Computed values

| Formula | Symmetry | System | Theory | Remark | Result |
|---|---|---|---|---|---|
| CdInAsS | R3m | Sn atom occupying an In lattice site (Sn_In) | r²SCAN+rVV10 with HSE06 band edges | - | charge-state transition level (+/0) referenced to the VBM 0.91 eV; charge-state transition level (+/0) under the CBM 0.01 eV |
| L12 TaCo3 | - | - | mBEEF | - | DOS within ~0.2 eV of EF 0.619 states/eV per atom; ⟨vF⟩ 3.143 10⁵ m/s |
| C10H24Cl4CuN4S2 | P-1 | - | r²SCAN+rVV10 | - | C45 -0.4 GPa; C46 3.2 GPa; C56 2.1 GPa |
| amorphous Se-Ge-Sn (26 at.% Ge and 10 at.% Sn, balance Se) | - | - | r²SCAN+rVV10 | a learned potential made the glass | harmonic vibrational heat capacity per unit mass at 500 K 0.301 kJ/(kg K); harmonic vibrational heat capacity per unit mass at 600 K 0.303 kJ/(kg K) |